Simulation summary

With r²SCAN+rVV10, we obtain for the (110) surface of C6H12Cl2GeSe2 (Cmc21) (ending in Cl over Cl, Ge, H, CH2, 2 H, H, C, CSe and H, from the bulk band edges) a surface EA of 3.17 eV.
With HSE06 hybrid DFT, we obtain for the (10-2) face of Sr2GaWO6 (P21/c) (terminated by half a layer of Ga over O, from the bulk band edges) a surface EA of 2.36 eV.
With HSE06 hybrid DFT, we obtain for a tetragonal ordered Mg$_{0.5}$Zn$_{0.5}$S(110) slab (I$\bar{4}$2d) (t$_{film}$ = 9.8 Å) a surface EA of 2.95 eV.
Calculations on a monoclinic AgGeSiP$_{3}$(010) slab (Cm) (t$_{film}$ = 7.5 Å) with DFT (PBEsol) yield a surface EA of 5.11 eV.
With HSE06 hybrid DFT, we obtain for Hf substituting for Bi in a sheet of NiBi2F8 (1 in 6) (remark: not the ground state) an EA of 3.74 eV.
Calculations on a free-standing 2D crystal of trigonal LaH$_{2}$I (P$\bar{3}$m1) (2-layer stack) with r²SCAN+D3(BJ) yield a surface EA of 3.79 eV.
With r2SCAN meta-GGA, we obtain for the (101) surface of Ag2GaBS4 (I-4) (ending in Ag over S, from the bulk band edges) a surface EA of 3.42 eV.
Calculations on a monoclinic Cu$_{2}$Al$_{2}$TeSe$_{3}$(001) slab (C2) (terminated by Cu over Te, from the bulk band edges) with r2SCAN meta-GGA yield a surface EA of 3.65 eV.
Calculations on an orthorhombic ordered Hg$_{0.5}$Cd$_{0.5}$Te(010) slab (Pmn2$_{1}$) (terminated by CdTe over CdTe, from the bulk band edges) with r²SCAN+rVV10 yield a surface EA of 5.00 eV.
Calculations on an orthorhombic Sr$_{5}$Zr$_{3}$F$_{22}$(011) slab (P2$_{1}$2$_{1}$2) (terminated by F over 2 F, F and F, from the bulk band edges) with r2SCAN meta-GGA yield a surface EA of 2.66 eV.
With HSE06 hybrid DFT, we obtain for the (110) surface of Mg2Ge2As3P (C2) (ending in half a plane of As over Mg, from the bulk band edges) a surface EA of 3.25 eV.
Calculations on an orthorhombic SrNb$_{8}$O$_{14}$(110) slab (Pbam) (terminated by Nb over 2 O, from the bulk band edges) with HSE06 hybrid DFT yield a surface EA of 3.92 eV.
With HSE06 hybrid DFT, we obtain for a (110)-oriented surface of titanite (CaTiSiO$_{5}$) (C2/c) (terminated by O over CaSiO, from the bulk band edges) a surface EA of 4.15 eV.
With r2SCAN meta-GGA, we obtain for an orthorhombic MgCrO$_{4}$(112) slab (Cmcm) (terminated by O over O, from the bulk band edges) a surface EA of 5.73 eV.
With HSE06 hybrid DFT, we obtain for a monoclinic CaH$_{2}$P$_{2}$O$_{7}$(112) slab (C2/c) (terminated by H over O, O, O and H, from the bulk band edges) a surface EA of 1.27 eV.
Calculations on an orthorhombic InSbSe$_{3}$(103) slab (Pnma) (terminated by a half layer of Se over Se, In, Sb, Se, Sb, InSe, a half layer of Se and Se, from the bulk band edges) with r²SCAN+rVV10 yield a surface EA of 4.67 eV.